* Nb2RhCu [P4/mmm, #123]: DFT-r2SCAN interband imaginary permittivity ε″ at 3 eV 17, interband imaginary permittivity ε″ at 5 eV 12
* WPdPt2 [P4/mmm, #123]: DFT-r2SCAN interband imaginary permittivity ε″ at 0.5 eV 87, interband imaginary permittivity ε″ at 0.75 eV 46, interband imaginary permittivity ε″ at 1 eV 38, interband imaginary permittivity ε″ at 1.25 eV 37, interband imaginary permittivity ε″ at 1.5 eV 31, interband imaginary permittivity ε″ at 2 eV 28
* KCo2As2 [I4/mmm, #139]: DFT-r2SCAN interband imaginary permittivity ε″ at 3 eV 7.0, interband imaginary permittivity ε″ at 5 eV 6.8
* Au5SiSb [P4/mmm, #123]: DFT-r2SCAN interband imaginary permittivity ε″ at 3 eV 13, interband imaginary permittivity ε″ at 5 eV 5.3
* RuRhPd2 [R3m]: DFT-r2SCAN interband imaginary permittivity ε″ at 0.5 eV 154, interband imaginary permittivity ε″ at 0.75 eV 89, interband imaginary permittivity ε″ at 1 eV 73, interband imaginary permittivity ε″ at 1.25 eV 54, interband imaginary permittivity ε″ at 1.5 eV 43, interband imaginary permittivity ε″ at 2 eV 34
* TiNb4Mn5 [P4/mmm, #123]: DFT-r2SCAN interband imaginary permittivity ε″ at 3 eV 29, interband imaginary permittivity ε″ at 5 eV 16
* Ir3Te2Se4 [C2/m, #12]: DFT-r2SCAN interband imaginary permittivity ε″ at 0.5 eV 0.36, interband imaginary permittivity ε″ at 0.75 eV 9.6, interband imaginary permittivity ε″ at 1 eV 19, interband imaginary permittivity ε″ at 1.25 eV 15, interband imaginary permittivity ε″ at 1.5 eV 13, interband imaginary permittivity ε″ at 2 eV 12
* PdAg2Ga8 [C2/m, #12]: DFT-r2SCAN interband imaginary permittivity ε″ at 3 eV 12, interband imaginary permittivity ε″ at 5 eV 4.0
* HfZrPd2 [Pmc21, #26]: DFT-r2SCAN interband imaginary permittivity ε″ at 0.5 eV 70, interband imaginary permittivity ε″ at 0.75 eV 44, interband imaginary permittivity ε″ at 1 eV 35, interband imaginary permittivity ε″ at 1.25 eV 29, interband imaginary permittivity ε″ at 1.5 eV 26, interband imaginary permittivity ε″ at 2 eV 19
* V5TcSi2 [P-4m2, #115]: DFT-r2SCAN interband imaginary permittivity ε″ at 3 eV 25, interband imaginary permittivity ε″ at 5 eV 9.3
* HfTa2Rh5 [Pbam, #55]: DFT-r2SCAN interband imaginary permittivity ε″ at 3 eV 26, interband imaginary permittivity ε″ at 5 eV 14
* Cu2SnGeAs4 [I-4]: DFT-r2SCAN interband imaginary permittivity ε″ at 3 eV 8.6, interband imaginary permittivity ε″ at 5 eV 9.4
* TiAg2Zn4 [Cmmm, #65]: DFT-r2SCAN interband imaginary permittivity ε″ at 0.5 eV 58, interband imaginary permittivity ε″ at 0.75 eV 49, interband imaginary permittivity ε″ at 1 eV 33, interband imaginary permittivity ε″ at 1.25 eV 34, interband imaginary permittivity ε″ at 1.5 eV 27, interband imaginary permittivity ε″ at 2 eV 33
* AcC2 [I4/mmm, #139]: DFT-r2SCAN interband imaginary permittivity ε″ at 3 eV 0.19, interband imaginary permittivity ε″ at 5 eV 1.4
* La3Pd7Ag2 [R-3m, #166]: DFT-r2SCAN interband imaginary permittivity ε″ at 3 eV 15, interband imaginary permittivity ε″ at 5 eV 7.2
* MgRhP [P-62m, #189]: DFT-r2SCAN interband imaginary permittivity ε″ at 0.5 eV 13, interband imaginary permittivity ε″ at 0.75 eV 7.8, interband imaginary permittivity ε″ at 1 eV 11, interband imaginary permittivity ε″ at 1.25 eV 16, interband imaginary permittivity ε″ at 1.5 eV 18, interband imaginary permittivity ε″ at 2 eV 14